Calculated properties

At the r²SCAN level, cubic Laves phase CaIr2 shows an atomic volume of 17.8 A^3/atom.